Q: What does r2SCAN with HSE06 band edges give for Bi on In's site in Bi2In4S9 (space group P-3c1) (site 4d at 1/3 2/3 0.32, in the growth that favours it most) (remark: further charges may be stable)?
A: The defect formation energy E^f for a mid-gap Fermi level is 0.09 eV.

Task: estimate the DFT-r2SCAN result for CaUO4 (space group R-3m).
Answer: 1D u_rms(Ca) at 298 K 0.076 Å, 1D u_rms(U) at 298 K 0.055 Å and 1D u_rms(O) at 298 K 0.078 Å

Q: What does DFT-r2SCAN give for PtPd2Ba2 (space group No. 71)?
A: The total DOS at the Fermi energy calculated with SOC is 0.21 per eV per atom.

Task: estimate the DFT-r2SCAN result for OsMnPb2O8 (space group No. 65).
Answer: formation energy from the elements -1.19 eV atom⁻¹

Q: What does DFT-r2SCAN give for La6Sr21O26 (001) (space group No. 139)?
A: The vacuum work function is 2.97 eV.

Task: estimate the DFT-r2SCAN result for V2Ba2O7 (space group No. 2).
Answer: root mean square displacement (RMSD) of O along the crystallographic a axis at 298 K 0.118 Å, rms displacement of O along the b axis at 298 K 0.128 Å and root mean square atomic displacement (O, ∥ c, 298 K) 0.126 Å

Task: estimate the DFT-r2SCAN result for Zr5Ti7O24 (space group P2).
Answer: energy above the hull (EAH) 27 meV per atom, atomization energy per atom 7.07 eV atom⁻¹ and ρ 4.95 g/cm3

Task: estimate the DFT-r2SCAN result for Os3UB2 (space group No. 191).
Answer: electronic density of states at the Fermi level N(EF) 0.40 per eV per atom